Computed values

- AlAsO₄(100) surface in I-4, terminated by O over O and AlAs: r²SCAN surface energy γ 1.01 J m-2
- CoMnNbHf(110) surface in F-43m, 4.3 Å slab: PBEsol+SOC (remark: doubtful: it includes the strain energy of another functional's geometry) surface energy γ 2.28 J m-2
- laurionite-type HPbOI(010) surface, 6.3 Å slab: GGA-PBEsol surface energy γ 0.29 J m-2
- Co₄Fe₃Ge(113) surface in P4/mmm: r²SCAN surface energy γ 2.45 J m-2
- Al₃Fe₇(11-2) surface in C2/m: r²SCAN surface energy γ 2.06 J m-2
- RuHf₂Ge₂(100) surface in P4/mbm, 9.6 Å slab: MS-PBEl (remark: doubtful: it includes the strain energy of another functional's geometry) surface energy γ 2.04 J m-2
- C4H4N4O2Zn in P21/c, (11-1) surface, ending in half a plane of O2H2 over N: r²SCAN+rVV10 surface energy γ 0.39 J m-2
- marcasite-type RuSb₂(001) surface, terminated by a half-occupied layer of RuSb₂ over RuSb₂: r²SCAN surface energy γ 1.28 J m-2
- FeSbO₄(110) surface in P-42₁m: r²SCAN surface energy γ 1.11 J m-2
- SnNi₃(021) surface in Pmmn, non-spin-polarized: r²SCAN surface energy γ 1.64 J m-2
- Sn₃Fe₂CdCu₆S₁₂(114) surface in I-4: r²SCAN (remark: may be polar) surface energy γ 0.46 J m-2
- InNbTa(100) surface in I4mm, 6.9 Å slab: PET-OMAD-S (machine-learned potential) surface energy γ 2.21 J m-2
- PtBi₄Te₃(10-14) surface in R3m: r²SCAN+rVV10 surface energy γ 0.39 J m-2
- LiTh3SbO5 in P4/nmm, (001) surface: r²SCAN (remark: may be polar) surface energy γ 1.44 J m-2
- beta-B2O3 in Cmc21, (010) surface, ending in O over B: r²SCAN surface energy γ 0.63 J m-2; vs expt.: B2O3 (phase not stated): mean surface energy = 0.096 J/m² (solid)
- Mn₃Ti₃Ge₂Si(11-21) surface in P-62m: r²SCAN surface energy γ 1.83 J m-2
- SmPbNaO₄(001) surface in P4₁22: r²SCAN (remark: may be polar) surface energy γ 0.93 J m-2
- BiMgSr₂Sb(100) surface in Cmc2₁, terminated by BiMgSr2Sb over BiMgSr2Sb: r²SCAN+rVV10 surface energy γ 0.88 J m-2
- Ga₃In₂Y₃O₁₂(100) surface in Ia-3d: r²SCAN surface energy γ 1.55 J m-2
- Sn₄Ag₃(001) surface in C2/m, 16.6 Å slab: r²SCAN surface energy γ 0.60 J m-2
- Fe₄Mn₄Ti₃Zr(101) surface in P-4m2: r²SCAN surface energy γ 2.46 J m-2
- Sc₂PTe(10-17) surface in R-3m: r²SCAN surface energy γ 0.77 J m-2
- Hf₅Pb₅O₁₄(012) surface in P1: r²SCAN+U+rVV10 (remark: may be polar) surface energy γ 1.12 J m-2
- GaHf₂Si(10-1) surface in P2₁/m: r²SCAN surface energy γ 1.80 J m-2